{"formula": "Ba₂YScS₅", "sg": "Cmc2₁", "case": "holes", "xc": "r2SCAN+SOC", "Seebeck coefficient at 300 K and a carrier concentration of 1e+18 cm⁻³ [μV/K]": 482, "Seebeck coefficient at 300 K and a carrier concentration of 1e+19 cm⁻³ [μV/K]": 286, "Seebeck coefficient at 300 K and a carrier concentration of 1e+20 cm⁻³ [μV/K]": 115, "Seebeck coefficient at 300 K and a carrier concentration of 1e+21 cm⁻³ [μV/K]": 46}
{"formula": "Ga₂Te₅", "sg": "P4/nnc", "xc": "r2SCAN+rVV10", "heat of formation [eV atom⁻¹]": -0.26}
{"formula": "BaSrMgIn", "sg": "F4̄3m", "case": "Zn_Mg, 1 in 8", "xc": "DFT-r2SCAN", "substitutional energy [eV]": -0.19}
{"formula": "ordered CsPbAs₀.₅P₀.₅", "sg": "R3m", "xc": "vdW-DF2", "calculated bandgap [eV]": 0.60}
{"formula": "Y₃CuO", "sg": "Cmcm", "case": "(1 0 0) surface plane, 3.6 Å film", "xc": "BEEF-vdW", "remark": "doubtful: it includes the strain energy of another functional's geometry", "γ_surf [J/m²]": 1.01}
{"formula": "SnC", "sg": "P-4m2", "xc": "DFT-r2SCAN", "atomic volume [Å³/atom]": 17.9}
{"formula": "Rb₄AgAuSb₂", "sg": "C2/m", "xc": "r2SCAN+rVV10", "heat of formation [eV atom⁻¹]": -0.52}
{"formula": "Y₂IrAu₃Ga₄", "sg": "P4̄m2", "xc": "DFT-r2SCAN", "first-neighbor distance r(Au–Ga) [Å]": 2.48, "first-neighbor distance r(Ir–Ga) [Å]": 2.53, "first-neighbor distance r(Y–Ga) [Å]": 3.16}
{"formula": "Nb₂WCo₉", "sg": "P4/mmm", "xc": "DFT-r2SCAN", "local magnetic moment on Nb [Bohr magnetons]": -0.31, "local magnetic moment on W [Bohr magnetons]": -0.26}
{"formula": "MnSi", "sg": "P4/mmm", "xc": "PBEsol+DMFT at 600 K with a fixed double counting, paramagnetic", "charge gap of the paramagnetic DMFT solution [eV]": 0.0, "largest single-axis instantaneous local moment from dynamical mean-field theory [Bohr magnetons]": 2.43, "largest screened local moment along one axis from paramagnetic DMFT [Bohr magnetons]": 1.70, "experimental value": "MnSi (P213): band gap = 0 eV (a metal, no gap)"}
{"formula": "Mn₂SnS₄", "sg": "Cmmm", "xc": "DFT-r2SCAN", "average self-force constant of Mn [N/m]": 62, "average self-force constant of Sn [N/m]": 189, "average self-force constant of S [N/m]": 110}
{"formula": "Ba₂PdCu₃Ge₄", "sg": "P4̄m2", "xc": "DFT-r2SCAN", "average Ba Bader charge [e]": 1.25, "average Pd Bader charge [e]": -0.59, "average Cu Bader charge [e]": -0.19, "average Ge Bader charge [e]": -0.33}